Calculated properties

1T-NbTe$_2$ | vdW-DF3-opt1 | unit-cell volume: 78.98 Å³ | number of formula units Z: 1 | volume per atom: 26.33 Å³
hafnium tin carbide Hf$_2$SnC (R3m) | r²SCAN | unit cell volume (hexagonal axes, Z = 3): 208.2 Å³
niobium oxide Nb$_2$O$_5$ (Pmmn) | r²SCAN | unit cell volume: 196.4 Å³ | number of atoms in the cell: 14
copper indium gallium selenide Cu$_2$InGaSe$_4$ (I-4) | PBEsol | unit cell volume: 362.7 Å³ | number of formula units Z: 2
CClF$_3$ (Cmc2$_1$) | HSE06+D3 (remark: doubtful: two programs disagree under rev-vdW-DF2) | cell volume: 337.8 Å³ | number of atoms in the cell: 20
Be2IrZnO6 (R-3) | MACE-MPA-0 (machine-learned potential) | volume of the conventional unit cell (hexagonal axes): 294.5 Å³ | number of formula units Z: 3 | volume per atom: 9.816 Å³
hafnium zirconium oxide Hf$_3$ZrO$_8$ (P-4m2) | LDA | unit cell volume: 127.1 Å³ | number of formula units Z: 1
CoSnAl2 (Cmcm) | PBEsol | unit cell volume: 252.6 Å³ | number of atoms in the cell: 16
Ba$_4$GeSe$_4$SiTe$_4$ (Pm) | r²SCAN+rVV10 | unit cell volume: 470.4 Å³ | number of formula units Z: 1 | volume per atom: 33.60 Å³
Zr2NbSb (P4/mmm) | r²SCAN+SOC | unit cell volume (4 atoms): 84.50 Å³
Cd$_4$Hg$_2$S$_3$Se$_3$ (P3m1) | MACE-MPA-0+D3(BJ) (machine-learned potential) | cell volume (Z = 1): 327.9 Å³ | volume per atom: 27.33 Å³
NiAs-type PV | r²SCAN | conventional cell volume: 53.13 Å³ | number of atoms in the cell: 4 | volume per atom: 13.28 Å³